Calculated properties

At the Boltzmann equation in r2SCAN, with Te's mass set to 300 level, rhombohedral Y2GaTe (space group R-3m, #166) (temperature: 300, mass of: Te, mass: 300.0) shows a mean fractional linewidth ⟨Γ/ω⟩ at T = 300 K from the phonon BTE (r2SCAN, one element assigned a different mass) of 1.39 %, a coherence fraction κ_C/(κ_P + κ_C) at 300 K from r2SCAN BTE calculations with one element's mass modified of 1.81 %, a four-phonon contribution to the total scattering rate of heat-carrying phonons at 300 K with one element's mass modified (BTE, r2SCAN) of 4.7 % and a Λ_50 at 300 K (phonon BTE, r2SCAN, mass of one element changed) of 21.1 nm.

According to Boltzmann equation in r2SCAN+rVV10, with Mn's mass set to 130, tetragonal CsMnBi (space group P4/nmm, #129) (temperature: 300, mass of: Mn, mass: 130.0) has a mean fractional linewidth ⟨Γ/ω⟩ at T = 300 K from the phonon BTE (r2SCAN, one element assigned a different mass) of 1.43 %, a coherence fraction κ_C/(κ_P + κ_C) at 300 K from r2SCAN BTE calculations with one element's mass modified of 2.19 %, a four-phonon contribution to the total scattering rate of heat-carrying phonons at 300 K with one element's mass modified (BTE, r2SCAN) of 11.0 % and a Λ_50 at 300 K (phonon BTE, r2SCAN, mass of one element changed) of 22.9 nm.